| crystal | symmetry | method | result |
|---|---|---|---|
| Hf-Co-Ga compound HfCoGa | P-62m | r²SCAN | electron occupation of the 4p subshell per gallium atom 2.4; mean energy of the filled gallium 4p states measured from the Fermi level -3.05 eV |
| AgCuHfSe3 | Cmcm | r²SCAN | E(VB) − E(VB−1) 0.23 eV |